mBEEF predicts that Ba2Ag8ZnHg (space group P-6m2) has a volume of the conventional unit cell (12 atoms) of 277.7 Å³.